Calculated properties

PET-OMat-S (machine-learned potential) gives Hg4SeTe3 (space group Pmm2) a unit cell volume of 282.7 Å³ and a number of atoms in the cell of 8.
DFT-r2SCAN predicts that W2MoSi6 (space group C222) has a conventional cell volume of 240.2 Å³, a number of formula units Z of 2 and a volume per atom of 13.34 Å³.
SevenNet-l3i5 (machine-learned potential) gives InGa2Al2As5 (space group I-4m2) a unit cell volume of 498.7 Å³, a number of formula units Z of 2 and a volume per atom of 24.93 Å³.
r²SCAN+rVV10 predicts that BaSiO3 (space group P2_12_12_1) has a conventional cell volume (Z = 4) of 315.8 Å³ and a volume per atom of 15.79 Å³.
r²SCAN+rVV10 gives Ac2TeSe (space group R-3m) a unit cell volume (hexagonal axes) of 409.2 Å³ and a number of formula units Z of 3.
DFT-r2SCAN predicts that Ba3MoO6 (space group P1) has a unit cell volume (60 atoms) of 970.2 Å³.
PBE+D3(BJ) gives AsAlB2N4 (space group P3m1) a cell volume of 156.9 Å³ and a number of formula units Z of 2.
WC predicts that AgCu7O4 (space group P2/m) has a unit-cell volume of 155.7 Å³ and a number of formula units Z of 1.
PET-OMAD-S+D3(BJ) (machine-learned potential) gives Ga5Al2NAs6 (space group R3m) a volume of the conventional unit cell (hexagonal axes, Z = 3) of 859.5 Å³ and a volume per atom of 20.46 Å³.
DFT-r2SCAN predicts that Ta3P6TeO24 (space group R3) has a volume of the conventional unit cell (hexagonal axes) of 1476 Å³ and a number of formula units Z of 3.
DFT-PBEsol gives Pd3Cu (space group Pmm2) a volume of the unit cell (Z = 1) of 55.63 Å³.
DFT-r2SCAN predicts that Ta7Al (space group Pm-3) has a unit cell volume of 142.8 Å³, a number of atoms in the cell of 8 and a volume per atom of 17.85 Å³.
BLYP gives CsBaP (space group F-43m) a unit cell volume of 544.1 Å³, a number of atoms in the cell of 12 and a volume per atom of 45.34 Å³.
SevenNet-l3i5 (machine-learned potential) predicts that SrHfO2F2 (space group R3m) has a volume of the conventional unit cell (hexagonal axes, 18 atoms) of 244.0 Å³.
PET-OMat-S (machine-learned potential) gives Co6CuRuAl4 (space group I4mm) a volume of the unit cell (Z = 2) of 288.6 Å³.
DFT-PBE gives rutile GeO2 (space group P42/mnm) a unit-cell volume (6 atoms) of 60.05 Å³ and a volume per atom of 10.01 Å³.
optB86b-vdW gives hexagonal K3Bi (space group P63/mmc) a cell volume of 352.2 Å³ and a number of atoms in the cell of 8.
LAK predicts that LiCaP (space group Imm2) has a volume of the conventional unit cell of 582.3 Å³ and a number of formula units Z of 10.
PET-MAD-S 1.6 (machine-learned potential) gives CuBeAs (space group P6_3/mmc) a unit cell volume of 86.98 Å³ and a number of atoms in the cell of 6.
SevenNet-l3i5+D3(BJ) (machine-learned potential) predicts that CaTiO3 (space group P4mm) has a volume of the conventional unit cell of 58.87 Å³, a number of formula units Z of 1 and a volume per atom of 11.77 Å³.
DFT (LDA) gives wolframite-type ScTaO4 (space group P2/c) a conventional cell volume (Z = 2) of 134.2 Å³.
SevenNet-l3i5 (machine-learned potential) gives Cd4TeO7 (space group F-43m) a volume of the conventional unit cell of 825.3 Å³ and a number of atoms in the cell of 48.
DFT-r2SCAN predicts that TlCdBr3 (space group Pnma) has a volume of the unit cell (Z = 4) of 612.3 Å³.
DFT-r2SCAN gives SrFe2OSe2 (space group Pmmn) a unit-cell volume (12 atoms) of 248.8 Å³.